B2 nickel monoaluminide [Pm-3m, No. 221]
functional: PBEsol
unit cell volume: 23.45 Å³
number of atoms in the cell: 2
volume per atom: 11.72 Å³

Ni3CdN [Pm-3m]
functional: r²SCAN
cell volume V (5 atoms): 55.60 Å³

Mg8TiSi3Se16 [Pm]
functional: MACE-MPA-0+D3(BJ) (machine-learned potential)
cell volume V: 644.8 Å³
number of atoms in the cell: 28

Bi4Te3 [R-3m]
functional: r2SCAN+rVV10
volume of the conventional unit cell (hexagonal axes, 42 atoms): 1473 Å³

HfSn2S3Se3 [P3m1, No. 156]
functional: rev-vdW-DF2
unit cell volume (9 atoms): 217.1 Å³

TaSiAs [P4/nmm]
functional: r²SCAN
unit cell volume (6 atoms): 96.48 Å³

Al4AsPSb2 [Cm, No. 8]
functional: MACE-MPA-0 (machine-learned potential)
unit cell volume: 407.6 Å³
number of formula units Z: 2

Bi2Ni2S5 [C2/m, No. 12]
functional: r²SCAN
unit cell volume (36 atoms): 733.7 Å³

Cs2HgNbBr6 [R-3m, No. 166]
functional: r2SCAN+rVV10
cell volume V (hexagonal axes): 2544 Å³
number of atoms in the cell: 60
volume per atom: 42.40 Å³

SrAg2In [F-43m]
functional: PET-OMAD-S (machine-learned potential)
unit-cell volume (16 atoms): 369.6 Å³

MnAl2PbO6 [R3, No. 146]
functional: r²SCAN
remark: not the ground state
volume of the unit cell (hexagonal axes): 309.3 Å³
number of formula units Z: 3
volume per atom: 10.31 Å³

MnFePt2 [I-4m2, No. 119]
functional: r²SCAN
cell volume: 114.9 Å³
number of atoms in the cell: 8

LaNi2GaP [P4/nmm, No. 129]
functional: r²SCAN
volume of the conventional unit cell (10 atoms): 161.2 Å³

fluorite-type lutetium dihydride
functional: PET-OMat-S (machine-learned potential)
conventional cell volume: 126.1 Å³
number of atoms in the cell: 12

ScMgSn [I4/mmm, No. 139]
functional: r²SCAN
cell volume V (12 atoms): 275.2 Å³

NbPd7 [Fmmm, No. 69]
functional: HSE06
unit cell volume (32 atoms): 482.2 Å³

Bi2Pd [Fm-3m, No. 225]
functional: PET-OMAD-S (machine-learned potential)
volume of the conventional unit cell (12 atoms): 309.8 Å³

PbSnS3 [R3m, No. 160]
functional: rev-vdW-DF2
unit-cell volume (hexagonal axes): 367.7 Å³
number of atoms in the cell: 15

RbTiCl3 [Pm-3m]
functional: r2SCAN+U+rVV10
unit cell volume: 130.1 Å³
number of atoms in the cell: 5

Rb2CuTaSe4 [F222, No. 22]
functional: r2SCAN+rVV10
cell volume V: 1935 Å³
number of formula units Z: 8

InGe [F-43m, No. 216]
functional: PBE
conventional cell volume (Z = 4): 245.8 Å³

CrCo2 [Pnma, No. 62]
functional: MACE-MPA-0 (machine-learned potential)
conventional cell volume: 128.0 Å³
number of formula units Z: 4
volume per atom: 10.66 Å³

Ti5Bi2As2 [Cmce, No. 64]
functional: r²SCAN
cell volume (Z = 4): 687.2 Å³

CrCoAl2 [P4/mmm]
functional: r²SCAN
unit cell volume (4 atoms): 51.92 Å³
volume per atom: 12.98 Å³